Calculated properties

Within r2SCAN+U and HSE06, Fe2La2SrO7 [I4mm, #107] is found to have a frequency of the most intense IR-active phonon of 263 cm^-1, a highest infrared intensity among the vibrational modes of 2405 km/mol, a sum of IR intensities of 12279 km/mol and a highest LO frequency of the IR-active modes of 717 cm^-1. AgBiSe2O8 [I-4, #82] was studied in r2SCAN, where its frequency of the most intense IR-active phonon equals 796 cm^-1, its highest infrared intensity among the vibrational modes equals 2050 km/mol, its sum of IR intensities equals 8632 km/mol and its highest LO frequency of the IR-active modes equals 880 cm^-1. Within r2SCAN, magnesium ditantalate [Pmn21, #31] is found to have a frequency of the most intense IR-active phonon of 100 cm^-1, a highest infrared intensity among the vibrational modes of 2253 km/mol, a sum of IR intensities of 15572 km/mol and a highest LO frequency of the IR-active modes of 939 cm^-1. Within r2SCAN+rVV10 and r2SCAN, tungsten sulfide selenide [P-6m2, #187] is found to have a frequency of the most intense IR-active phonon of 252 cm^-1, a highest infrared intensity among the vibrational modes of 15.0 km/mol, a sum of IR intensities of 21.1 km/mol and a highest LO frequency of the IR-active modes of 429 cm^-1. Within r2SCAN, TaAgO2F2 [P21/m, #11] is found to have a frequency of the most intense IR-active phonon of 555 cm^-1, a highest infrared intensity among the vibrational modes of 1550 km/mol, a sum of IR intensities of 4186 km/mol and a highest LO frequency of the IR-active modes of 918 cm^-1. Cr2PtO8 [C2/m, #12] was studied in r2SCAN+rVV10 and r2SCAN, where its frequency of the most intense IR-active phonon equals 753 cm^-1, its highest infrared intensity among the vibrational modes equals 5638 km/mol, its sum of IR intensities equals 10752 km/mol and its highest LO frequency of the IR-active modes equals 1096 cm^-1. kalsilite AlKSiO4 [P31c, #159] was studied in r2SCAN, where its frequency of the most intense IR-active phonon equals 986 cm^-1, its highest infrared intensity among the vibrational modes equals 1783 km/mol, its sum of IR intensities equals 4358 km/mol and its highest LO frequency of the IR-active modes equals 1130 cm^-1. Ca6CoC2N7 [P21212, #18] was studied in r2SCAN and PBEsol+U, where its frequency of the most intense IR-active phonon equals 2035 cm^-1, its highest infrared intensity among the vibrational modes equals 2777 km/mol, its sum of IR intensities equals 13052 km/mol and its highest LO frequency of the IR-active modes equals 2093 cm^-1. Within r2SCAN, ZnBiO3 [R3, #146] is found to have a frequency of the most intense IR-active phonon of 244 cm^-1, a highest infrared intensity among the vibrational modes of 1155 km/mol, a sum of IR intensities of 4050 km/mol and a highest LO frequency of the IR-active modes of 587 cm^-1. Within r2SCAN+rVV10 and HSE06, MnRb2Se2 [Ibam, #72] is found to have a frequency of the most intense IR-active phonon of 200 cm^-1, a highest infrared intensity among the vibrational modes of 192 km/mol, a sum of IR intensities of 499 km/mol and a highest LO frequency of the IR-active modes of 237 cm^-1. HfBaSi3O9 [P-6c2, #188] was studied in r2SCAN, where its frequency of the most intense IR-active phonon equals 941 cm^-1, its highest infrared intensity among the vibrational modes equals 3427 km/mol, its sum of IR intensities equals 11730 km/mol and its highest LO frequency of the IR-active modes equals 1101 cm^-1. Cu2SrF6 [C2/m, #12] was studied in r2SCAN and HSE06, where its frequency of the most intense IR-active phonon equals 450 cm^-1, its highest infrared intensity among the vibrational modes equals 469 km/mol, its sum of IR intensities equals 1782 km/mol and its highest LO frequency of the IR-active modes equals 553 cm^-1. Within r2SCAN, zinc aluminum selenide [I-4, #82] is found to have a frequency of the most intense IR-active phonon of 324 cm^-1, a highest infrared intensity among the vibrational modes of 591 km/mol, a sum of IR intensities of 2094 km/mol and a highest LO frequency of the IR-active modes of 399 cm^-1. Within r2SCAN, GaZn2AsO6 [C2/c, #15] is found to have a frequency of the most intense IR-active phonon of 535 cm^-1, a highest infrared intensity among the vibrational modes of 1073 km/mol, a sum of IR intensities of 6376 km/mol and a highest LO frequency of the IR-active modes of 781 cm^-1. Cs2AgInCl6 double perovskite [Fm-3m] was studied in r2SCAN+rVV10 and r2SCAN, where its frequency of the most intense IR-active phonon equals 263 cm^-1, its highest infrared intensity among the vibrational modes equals 738 km/mol, its sum of IR intensities equals 1356 km/mol and its highest LO frequency of the IR-active modes equals 290 cm^-1. spiroffite (Mn2Te3O8) was studied in r2SCAN+U and HSE06, where its frequency of the most intense IR-active phonon equals 693 cm^-1, its highest infrared intensity among the vibrational modes equals 1215 km/mol, its sum of IR intensities equals 9277 km/mol and its highest LO frequency of the IR-active modes equals 768 cm^-1. Within r2SCAN+rVV10 and r2SCAN, Bi2Sr4O [I4mm, #107] is found to have a frequency of the most intense IR-active phonon of 287 cm^-1, a highest infrared intensity among the vibrational modes of 1549 km/mol, a sum of IR intensities of 2883 km/mol and a highest LO frequency of the IR-active modes of 325 cm^-1. Within r2SCAN, InNb3P6O24 [R3, #146] is found to have a frequency of the most intense IR-active phonon of 902 cm^-1, a highest infrared intensity among the vibrational modes of 9549 km/mol, a sum of IR intensities of 51953 km/mol and a highest LO frequency of the IR-active modes of 1288 cm^-1. strontium dinitrate [Fdd2, #43] was studied in r2SCAN, where its frequency of the most intense IR-active phonon equals 1364 cm^-1, its highest infrared intensity among the vibrational modes equals 1670 km/mol, its sum of IR intensities equals 4644 km/mol and its highest LO frequency of the IR-active modes equals 1546 cm^-1. ZrSrTeO6 [P-31c, #163] was studied in r2SCAN, where its frequency of the most intense IR-active phonon equals 437 cm^-1, its highest infrared intensity among the vibrational modes equals 2146 km/mol, its sum of IR intensities equals 6776 km/mol and its highest LO frequency of the IR-active modes equals 720 cm^-1. YBiAs2O8 [I-4m2, #119] was studied in r2SCAN, where its frequency of the most intense IR-active phonon equals 753 cm^-1, its highest infrared intensity among the vibrational modes equals 3174 km/mol, its sum of IR intensities equals 9808 km/mol and its highest LO frequency of the IR-active modes equals 915 cm^-1. Co2Ca3O6 [C2/c, #15] was studied in r2SCAN+U and HSE06, where its frequency of the most intense IR-active phonon equals 314 cm^-1, its highest infrared intensity among the vibrational modes equals 1228 km/mol, its sum of IR intensities equals 7288 km/mol and its highest LO frequency of the IR-active modes equals 672 cm^-1. Within r2SCAN, ZrHfSi2O8 [I-4m2, #119] is found to have a frequency of the most intense IR-active phonon of 872 cm^-1, a highest infrared intensity among the vibrational modes of 4948 km/mol, a sum of IR intensities of 11931 km/mol and a highest LO frequency of the IR-active modes of 1105 cm^-1. Within r2SCAN+U and HSE06, colquiriite-type CrCaLiF6 is found to have a frequency of the most intense IR-active phonon of 514 cm^-1, a highest infrared intensity among the vibrational modes of 745 km/mol, a sum of IR intensities of 2751 km/mol and a highest LO frequency of the IR-active modes of 651 cm^-1.